DFT results

Y₇Co₂Bi₂ (Imm2, no. 44)
functional: r²SCAN
unit cell volume (22 atoms): 607.0 Å³